Computed values

At the HSE06 level, V₅Pb in Cmmm shows a cell volume (Z = 2) of 175.4 Å³.
At the PBEsol level, TiO2 in P3221 shows a unit cell volume of 177.3 Å³ and a number of atoms in the cell of 9.
At the r2SCAN+rVV10 level, Rh₂Co₄AlGa₅ in I4/mmm shows a cell volume of 291.2 Å³, a number of formula units Z of 2 and a volume per atom of 12.13 Å³.
At the r2SCAN level, Ho₂CuSi₃ in Fmmm shows a conventional cell volume of 877.9 Å³, a number of atoms in the cell of 48 and a volume per atom of 18.29 Å³.
At the PBEsol level, CrSeO₆ in P4/mmm shows a cell volume of 93.30 Å³ and a number of atoms in the cell of 8.
According to SevenNet-0 (machine-learned potential), K7Au5Sb4O16 in P2 has a conventional cell volume of 541.1 Å³, a number of formula units Z of 1 and a volume per atom of 16.91 Å³.
According to SCAN, Ge₇Si₅ in Pm has a volume of the unit cell of 259.0 Å³ and a number of formula units Z of 1.
At the GFN1-xTB (tight binding) level, ZrS in P4/nmm shows a cell volume V of 80.27 Å³ and a number of formula units Z of 2.